Calculated properties

| Formula | Symmetry | Method | Remark | Result |
|---|---|---|---|---|
| ordered InSe0.5S0.5 | R3m, no. 160 | rev-vdW-DF2 | - | conventional cell volume (hexagonal axes) 338.8 Å³; number of atoms in the cell 12 |
| RbRaF6 | Pm-3, no. 200 | DFT (r2SCAN) | - | conventional cell volume 139.8 Å³; number of formula units Z 1 |
| ZnGeSiO5 | P21, no. 4 | r2SCAN+rVV10 | - | conventional cell volume (32 atoms) 426.2 Å³ |
| Sb | P63/mmc, no. 194 | r2SCAN+D4 | - | conventional cell volume 58.61 Å³; number of atoms in the cell 2 |
| Sn4TiS4Se6 | P3m1, no. 156 | HSE06+D3 | - | conventional cell volume (Z = 1) 368.9 Å³; volume per atom 24.59 Å³ |
| Sr2Cr3As2O2 | I4/mmm, no. 139 | DFT (r2SCAN) | - | conventional cell volume (Z = 2) 306.2 Å³ |
| ordered In0.75Sc0.25N | P-43m, no. 215 | DFT-PBE | - | conventional cell volume 125.7 Å³; number of atoms in the cell 8 |
| Al | Fm-3m, no. 225 | DFT-PBE | - | conventional cell volume 66.07 Å³; number of atoms in the cell 4; volume per atom 16.52 Å³ |
| CrP | Pnma, no. 62 | DFT (r2SCAN) | - | conventional cell volume (Z = 4) 111.4 Å³ |
| clausthalite (PbSe) | - | SevenNet-l3i5 (machine-learned potential) | - | conventional cell volume 240.7 Å³; number of atoms in the cell 8 |
| Cs2CrBr4 | Cmce, no. 64 | r2SCAN+U+rVV10 | - | conventional cell volume (28 atoms) 1011 Å³ |
| Ca12Al14O33 | I-4, no. 82 | r2SCAN+D4 | - | conventional cell volume 1703 Å³; number of formula units Z 2 |
| Cs2AlH3 | Cmcm, no. 63 | DFT (r2SCAN) | - | conventional cell volume 638.4 Å³; number of formula units Z 4 |
| Cu4La3SbO4S2Se2 | I4mm, no. 107 | hybrid DFT (HSE06) | - | conventional cell volume (Z = 2) 548.0 Å³ |
| ordered Cd0.5Zn0.5S | P3m1, no. 156 | Stillinger-Weber (force field) | - | conventional cell volume 88.64 Å³; number of atoms in the cell 4 |
| C14 TiZn2 | P63/mmc | DFT (r2SCAN) | - | conventional cell volume 177.1 Å³; number of atoms in the cell 12 |
| inverse spinel NiFe2O4 | Imma | PBE+D3 | D3 may have made this false | conventional cell volume 284.5 Å³; number of atoms in the cell 28 |
| Sc2PTe2 | R-3m, no. 166 | r2SCAN+rVV10 | - | conventional cell volume (hexagonal axes) 379.1 Å³; number of atoms in the cell 15 |
| BeAl | P-6m2, no. 187 | DFT (LDA) | - | conventional cell volume (2 atoms) 24.77 Å³ |
| TiMo2Si3C6 | P3m1 | DFT-PBEsol | - | conventional cell volume (Z = 1) 137.3 Å³ |
| GdIr2 | Fd-3m | DFT (r2SCAN) | - | conventional cell volume 433.0 Å³; number of formula units Z 8; volume per atom 18.04 Å³ |
| Hg2Ta2O7 | Fd-3m | DFT (r2SCAN) | - | conventional cell volume (Z = 8) 1153 Å³ |
| ordered PtGe0.5Si0.5 | Pmc21, no. 26 | PET-OMAD-S (machine-learned potential) | - | conventional cell volume 124.1 Å³; number of atoms in the cell 8; volume per atom 15.52 Å³ |
| ReIr3 | P63/mmc, no. 194 | DFT (r2SCAN) | - | conventional cell volume 114.0 Å³; number of formula units Z 2; volume per atom 14.25 Å³ |